Calculated properties

ordered CuIn0.5Al0.5Te2 (#82), n-type conduction by r2SCAN + SOC (remark: The undoped crystal's own electrons and holes change the coefficient by 10 μV/K or more up to 10¹⁸ per cm³ at 900 K, and the second set's often at heavier doping and lower temperature too. Those values hang on the gap, and on giving electrons and holes the same relaxation time. r2SCAN usually makes a gap too narrow. HSE06 gives these bands a gap of 1.34 eV) => thermoelectric power at 900 K and a carrier density of 1e+18 cm⁻³ -503 μV K⁻¹, thermoelectric power at 900 K and a carrier density of 1e+19 cm⁻³ -393 μV K⁻¹, thermoelectric power at 900 K and a carrier density of 1e+20 cm⁻³ -216 μV K⁻¹, thermoelectric power at 900 K and a carrier density of 1e+21 cm⁻³ -89 μV K⁻¹
Ti5Nb2Rh (#42) by r2SCAN => free-carrier plasma frequency 4.47 eV, v_F,rms 3.08 ×10⁵ m/s, λ × ρ_0 8.72 ×10⁻¹⁶ Ω m², minimum plasma frequency 4.14 eV, maximum Drude plasma frequency 4.63 eV, ρ_0λ along the best axis 7.81 ×10⁻¹⁶ Ω m²
Hf3Co2Zn3 (#189) by r2SCAN => distance between the nearest hafnium and cobalt atoms 2.59 Å, Zn–Zn nearest-neighbor distance 2.69 Å
Hg3SbO4(BO3) (#33) by r2SCAN => net magnetic moment μ 0.00 μB/atom